DFT results

| formula | symmetry | functional | net moment [μB per formula unit] |
|---|---|---|---|
| orthorhombic MnFe4 | Fmmm | revTPSS | 9.39 |